DFT results

## Al$_{3}$InN$_{4}$ (#8), H in an interstitial position (H$_{\mathrm{i}}$), in the growth that favours it most
r2SCAN with HSE06 band edges results
charge-state +1 formation energy (E$_{F}$ at the VB maximum): -0.30 eV
charge-state -1 formation energy (E$_{F}$ at the VB maximum): 4.97 eV

## Ag2AlTi2S6 (C2/m)
r2SCAN results
total magnetic moment per atom: 0.00 μB/atom

## C$_{6}$Nb$_{2}$Sc$_{3}$Ta (#12)
r2SCAN results
DOS at the Fermi level (SOC included): 0.13 per eV per atom
cohesion energy calculated with SO coupling: 7.27 eV atom⁻¹

## Rb$_{2}$WO$_{4}$ (rubidium tungstate) (#12)
r2SCAN results
shear modulus: 10.2 GPa
Young modulus: 27.4 GPa
Poisson's ratio ν: 0.34
density ρ: 4.86 g cm⁻³
bulk modulus B: 28.4 GPa
universal elastic anisotropy index: 1.7

## wurtzite CdO (P63mc)
r2SCAN results
E$_{f}$: -1.18 eV atom⁻¹
experiment: CdO (monteponite, Fm-3m): formation enthalpy -258.2 kJ/mol

## CaGe$_{2}$Pt (#71), n-type carriers
HSE06 + SOC results
max. power factor/τ (T = 300 K): 0.32 ×10¹⁰ W/(m K² s)
max. power factor/τ (T = 600 K): 1.2 ×10¹⁰ W/(m K² s)
max. power factor/τ (T = 900 K): 2.4 ×10¹⁰ W/(m K² s)

## Au$_{3}$Ba$_{3}$Sr (#11)
r2SCAN results
shortest Ba–Au bond length: 3.19 Å
shortest Sr–Au bond length: 3.22 Å

## Ca$_{2}$Cl$_{6}$Mn (#148)
BEEF-vdW results
bulk modulus B$_{0}$: 17 GPa

## Bi2Te3 (C2/m), Mg on Bi's site, site 4i at 0.23 0 0.69, in the growth that favours it most
r2SCAN+rVV10 with HSE06 band edges results
formation energy with the Fermi level at midgap: 0.64 eV

## K$_{5}$Te$_{3}$ (#87)
HSE06 results
theoretical minimum vertical gap between the valence and conduction bands: 0.96 eV
theoretical electronic band gap E$_{g}$ with SOC included: 0.77 eV
theoretical lowest direct energy gap with spin–orbit effects: 0.89 eV

## SrRh2 (Fd-3m)
r2SCAN results
average QTAIM atomic volume of Sr: 16.5 Å³
average QTAIM atomic volume of Rh: 20.2 Å³

## HfV$_{8}$W$_{3}$ (#156)
r2SCAN results
elastic modulus c$_{11}$: 343 GPa
elastic modulus c$_{12}$: 161 GPa
elastic modulus c$_{13}$: 175 GPa
elastic modulus c$_{33}$: 298 GPa
elastic modulus c$_{44}$: 85.0 GPa
elastic modulus c$_{14}$: 2.4 GPa

## monoclinic tungsten trioxide-structured WO$_{3}$($\bar{1}$01)/Cu(111) interface
r2SCAN+rVV10 results
remark: this method failed a lab check: a work of adhesion's change between two substrates
work of interfacial separation per unit area: 0.72 J m⁻²
W$_{adh}$ (upper limit 2 × metal surface energy): 0.72 J m⁻²
contact angle: 128 degrees

## B$_{8}$Co$_{3}$Cr$_{3}$ (#25)
r2SCAN results
number of electrons in occupied 3d states per Cr atom: 5.2
centroid of the occupied Cr 3d PDOS (E$_{F}$ = 0): -2.96 eV
number of electrons in occupied 3d states per Co atom: 7.8
centroid of the occupied Co 3d PDOS (E$_{F}$ = 0): -2.45 eV
number of electrons in occupied 2p states per B atom: 2.6
centroid of the occupied B 2p PDOS (E$_{F}$ = 0): -6.00 eV

## C$_{16}$H$_{16}$CuN$_{2}$S$_{4}$ (#14)
r2SCAN+rVV10 results
energy separation between the spin-up and spin-down valence band maxima: 1.26 eV
opposite-spin conduction band edge above the CBM: 1.06 eV

## hexagonal MoTe$_{2}$(0001) with a cubic CuI(110) overlayer
r2SCAN+rVV10 results
interface separation energy: 0.193 J m⁻²
shortest distance across the interface: 3.79 Å
potential step due to the interface dipole: -0.161 eV